Calculated properties

crystal	space group	theory	mean atomic volume [A^3/atom]
Zn2CdMg2Se5	Imm2	HSE06	25.6